Compound	Space group	Functional	Result
Zr12TiIn3	P4/mmm	r2SCAN	shear modulus μ 49.4 GPa; E 127 GPa; Poisson ratio 0.29; ρ 6.94 g/cc; bulk modulus 98.6 GPa; universal anisotropy index A^U 0.92
VPdAu	Pmmn	r2SCAN	shear modulus μ 59 GPa; E 158 GPa
AgCuCdSiS4	I-4	r2SCAN	shear modulus μ 23.2 GPa; E 63.0 GPa; Poisson ratio 0.36; ρ 4.44 g/cc; bulk modulus 72.4 GPa; universal anisotropy index A^U 0.66
Sr2Pt4AlSi3	P-4m2	r2SCAN	shear modulus μ 37.0 GPa; E 101 GPa; Poisson ratio 0.36; ρ 9.53 g/cc; bulk modulus 122 GPa; universal anisotropy index A^U 1.9